DFT results

| crystal | space group | case | theory | remark | ΔH_f [eV/atom] | experiment |
|---|---|---|---|---|---|---|
| intermetallic La2CuAl7 | P4mm | - | PET-OMAD-S (machine-learned potential) | - | -0.34 | - |
| BaYSe2 | R-3m | - | r2SCAN+rVV10 | - | -2.21 | - |
| intermetallic Tb2Mg3Ni2 | Cmmm | - | r2SCAN | - | -0.27 | - |
| alpha-quartz GeO2 | P3121 | - | PBE0 | - | -1.69 | formation enthalpy = -132.3 kcal/mol (hexagonal, α-quartz type, 298 K) |
| nickel tin sulfide (NiSnS) | Pca21 | - | r2SCAN | - | -0.41 | - |
| strontium calcium rhodium oxide (Sr2CaRhO6) | Fm-3m | - | r2SCAN | - | -2.19 | - |
| intermetallic Ca3Rh | Cmcm | - | r2SCAN+rVV10 | - | -0.27 | - |
| CdPSe2S | C2/m | sheet, 1 layer | r2SCAN+D3(BJ)-ATM | - | -0.43 | - |
| KBa4Ti5O14F | P4/mmm | - | r2SCAN | - | -3.34 | - |
| strontium copper selenide (SrCuSe2) | Cmcm | - | vdW-DF-cx | doubtful: it includes the strain energy of another functional's geometry | -1.05 | - |
| Ru2Ni2GeSi | P4mm | - | r2SCAN | - | -0.29 | - |
| Rb2KIF6 | P-1 | - | r2SCAN | - | -2.35 | - |
| Be3HgTe2S2 | Cmm2 | - | PBEsol | - | -0.44 | - |
| Cu2InBSe4 | I-42m | - | r2SCAN | - | -0.35 | - |
| hafnium titanium nitride (HfTi3N4) | Pm-3m | - | r2SCAN | - | -1.91 | - |
| yttrium gold telluride (YAuTe2) | P-421m | - | r2SCAN+rVV10 | - | -1.01 | - |
| intermetallic CoAg2Al2 | R3m | ferromagnetic configuration | PBEsol | - | 0.01 | - |
| Mg11ZnP4N4 | P1 | - | r2SCAN | - | -0.82 | - |
| C2H6O6Zn | P21/c | - | r2SCAN+rVV10 | - | -1.10 | - |
| InGa3O6 | Cm | - | r2SCAN+rVV10 | - | -1.99 | - |
| RbNaTeO4 | P63 | - | r2SCAN | - | -1.46 | - |
| AgZnSH | R-3m | - | optB88-vdW | - | -0.15 | - |
| TiHf3S6Se2 | R-3m | - | r2SCAN | - | -1.67 | - |
| chromium titanium fluoride (CrTiF6) | I4/mmm | - | r2SCAN+U | - | -3.29 | - |